Simulation summary

r²SCAN gives the (131) monoclinic PtSe₅Y₆ surface (#12) (top layer PtSe5Y6, then PtSe5Y6) a surface energy γ of 0.7 J/m^2.
r²SCAN predicts that the (112) tetragonal AlNdO₃ surface (#140) has a surface energy γ of 1.8 J/m^2.
r²SCAN gives the (001) monoclinic Ag₂Cr₂MnSe₆ surface (#12) (top layer half a layer of Ag, then 3 Se) a surface energy γ of 0.4 J/m^2.
HSE predicts that the (100) tetragonal F₄K₂Zn surface (#139) (10.2 Å thick film) has a surface energy γ of 0.4 J/m^2.
r²SCAN gives the (010) surface of Sr2BiVO6 (Cmc21) a surface energy γ of 0.6 J/m^2.
r²SCAN gives the (101̄1) rhombohedral Cu₃Ni surface (#166) (top layer half a layer of Cu, then Cu and Ni) a surface energy γ of 1.9 J/m^2.
GGA-PBEsol predicts that the (100) orthorhombic ordered Hf₀.₅ZrTi₀.₅CN surface (#65) has a surface energy γ of 1.6 J/m^2.
r²SCAN gives the (321) cubic Mg₄N₁₂OP₆ surface (#217) (remark: may be polar) a surface energy γ of 2.4 J/m^2.
r²SCAN predicts that the (011) orthorhombic FeNb₈ surface (#69) (treated as non-magnetic) has a surface energy γ of 2.5 J/m^2.
r²SCAN gives the (201) orthorhombic Ba₈O₂₄Sb₄Sn₃ surface (#65) a surface energy γ of 1.1 J/m^2.
MACE-MPA-0 (machine-learned potential) predicts that the (010) surface of Zr6N5O (C2/m) (4.8 Å film) has a surface energy γ of 2.6 J/m^2.
r²SCAN gives the (102̄) monoclinic Al₂O₄Sr surface (#4) a surface energy γ of 1.4 J/m^2.
r²SCAN gives the (010) monoclinic B₁₈K₅RbSi₆ surface (#8) a surface energy γ of 1.7 J/m^2.
r²SCAN gives the (021) orthorhombic Al₃Pt surface (#63) a surface energy γ of 1.1 J/m^2.
r²SCAN predicts that the (0001) trigonal Ga₃HN₃Na surface (#156) (remark: may be polar) has a surface energy γ of 1.1 J/m^2.
HSE gives the (10-10) surface of K5LiSb2 (R-3m) (5.1 Å film) (remark: doubtful: it includes the strain energy of another functional's geometry) a surface energy γ of 0.2 J/m^2.